Calculated properties

compound, space group, system, functional, result
SrIr2O6, P-31m, +3.6% shear strain between [11-20] and [1-100], DFT (PBEsol), mean density of states in a window of roughly ±0.2 eV centred on EF 0.901 states/eV per atom; spin polarisation near the Fermi level 0.47 %; highest spin moment of any atom 0.047 μB; total energy per atom referenced to zero strain 1.982 meV per atom; shearing stress (τ) 1.285 GPa
Cu1 Fe2 Ni1, "Pmmm, #47", -, r2SCAN meta-GGA, average volume per atom 11.4 Å3/atom
Br8 Ga2 Ra1, "C2/m, #12", -, r2SCAN+rVV10, main component Vzz of the EFG tensor at Ra -20.8 ×10²¹ V/m²; quadrupole asymmetry parameter for radium 0.12; main component Vzz of the EFG tensor at Ga -1.63 ×10²¹ V/m²; quadrupole asymmetry parameter for gallium 0.68; size of the Ga NMR quadrupolar coupling CQ 6.72 MHz; highest-frequency Ga NQR line 3.61 MHz
Au2 C2 La5, "Pbam, #55", -, r2SCAN meta-GGA, spin contribution to the total magnetic moment with SOC 0.81 μB per formula unit
Mo1 N6 Ta2 W3, "Cm, #8", "neutral O_i defect, 36 atoms/cell", DFT (PBEsol), mean density of states in a window of roughly ±0.4 eV centred on EF 0.411 states/eV per atom
Co1 Mn1 O4, "Pmc2_1, #26", -, r2SCAN+U+rVV10, magnetisation μ0M 0.76 T
O6 Pd1 Sb1 Sr1, "P312, #149", -, r2SCAN meta-GGA, palladium 4d occupation number per atom 7.7; centre of gravity of the occupied Pd 4d states with respect to the Fermi energy -4.06 eV; antimony 5s occupation number per atom 0.7; centre of gravity of the occupied Sb 5s states with respect to the Fermi energy -7.50 eV; antimony 5p occupation number per atom 1.0; centre of gravity of the occupied Sb 5p states with respect to the Fermi energy -4.35 eV
Hg2Zn3Se3Te2, Cm, -, B3LYP, theoretical minimum direct band gap 1.037 eV